First-principles data

hexagonal CoN$_{2}$W (No. 186) by r2SCAN => unit cell volume (Z = 2) 82.80 Å³
Ho7In (Fm-3m) by r2SCAN => unit cell volume 957.1 Å³, number of atoms in the cell 32
cubic MgPt$_{2}$Y (No. 225) by r2SCAN => unit cell volume (Z = 4) 299.4 Å³
monoclinic HfNNbO$_{3}$ (No. 4) by MACE-MPA-0 (machine-learned potential) => unit cell volume (Z = 2) 139.1 Å³, volume per atom 11.60 Å³
rhombohedral CuGeSbTe (No. 160) by PBEsol => unit cell volume (hexagonal axes) 320.0 Å³, number of atoms in the cell 12
B2 TaW by r2SCAN => unit cell volume (Z = 1) 33.58 Å³
tetragonal O$_{9}$Pb$_{2}$SnTi$_{3}$ (No. 123) by MACE-MPA-0 (machine-learned potential) => unit cell volume 187.2 Å³, number of atoms in the cell 15, volume per atom 12.48 Å³
MgCd2BeS4 (Pm) by PBEsol => unit cell volume 169.9 Å³, number of formula units Z 1, volume per atom 21.24 Å³
hexagonal Cu$_{3}$Si$_{3}$Ti (No. 191) by r2SCAN => unit cell volume (Z = 2) 207.5 Å³
cubic Co$_{2}$InMn (No. 225) by HSE06 (remark: doubtful) => unit cell volume (Z = 4) 247.6 Å³
WRu2Zn (P4/mmm) by PET-OMat-S (machine-learned potential) => unit cell volume (4 atoms) 57.79 Å³, volume per atom 14.45 Å³
Li3Ag (P63/mmc) by PBE => unit cell volume (Z = 2) 136.4 Å³
tetragonal Cu$_{4}$Ge$_{4}$LaLi (No. 99) by MACE-MPA-0 (machine-learned potential) => unit cell volume (10 atoms) 177.9 Å³
Li3OF (R-3m) by r2SCAN => unit cell volume (hexagonal axes) 260.1 Å³, number of formula units Z 6
orthorhombic Au$_{2}$SbSn$_{2}$ (No. 36) by PBEsol => unit cell volume 525.5 Å³, number of atoms in the cell 20, volume per atom 26.27 Å³
BaCuGe3 (I4mm) by r2SCAN => unit cell volume (Z = 2) 211.9 Å³
orthorhombic BaS$_{3}$Zr (No. 65) by r2SCAN+SOC => unit cell volume 511.4 Å³, number of atoms in the cell 20
LaWN3 (P4mm) by r2SCAN => unit cell volume 67.20 Å³, number of formula units Z 1, volume per atom 13.44 Å³
K2TlBiI6 (R3) by r2SCAN+rVV10 => unit cell volume (hexagonal axes, Z = 3) 1385 Å³
PbZnSeTe (P3m1) by PBE => unit cell volume (Z = 1) 139.1 Å³
B2 ZrRu (Pm-3m) by PET-OMAD-S (machine-learned potential) => unit cell volume (2 atoms) 33.68 Å³
hexagonal Co$_{2}$Mg$_{3}$Y (No. 191) by r2SCAN => unit cell volume 116.1 Å³, number of formula units Z 1
NbW4S9Te (R3m) by rev-vdW-DF2 => unit cell volume (hexagonal axes) 843.2 Å³, number of atoms in the cell 45, volume per atom 18.74 Å³
rhombohedral Ga$_{2}$InSb$_{3}$ (No. 146) by PET-OMAD-S (machine-learned potential) => unit cell volume (hexagonal axes) 1097 Å³, number of atoms in the cell 36
TmSb (Fm-3m) by r2SCAN => unit cell volume (8 atoms) 228.3 Å³
monoclinic Ga$_{4}$O$_{8}$Si (No. 12) by r2SCAN => unit cell volume (26 atoms) 271.7 Å³
GeSi2N4 (Cc) by PBEsol => unit cell volume 284.2 Å³, number of formula units Z 4
tetragonal Ag$_{4}$AuZn$_{4}$ (No. 139) by r2SCAN => unit cell volume 283.7 Å³, number of formula units Z 2
tetragonal MoTaW$_{2}$ (No. 123) by PET-OMAD-S (machine-learned potential) => unit cell volume (4 atoms) 64.07 Å³, volume per atom 16.02 Å³
orthorhombic RbS$_{3}$Sb (No. 57) by r2SCAN+rVV10 => unit cell volume 609.4 Å³, number of atoms in the cell 20
orthorhombic O$_{4}$VW (No. 26) by r2SCAN+rVV10 => unit cell volume 135.4 Å³, number of formula units Z 2
cubic Ba$_{4}$BiHg$_{4}$K$_{4}$Sb$_{3}$ (No. 215) by HSE06 => unit cell volume 586.3 Å³, number of formula units Z 1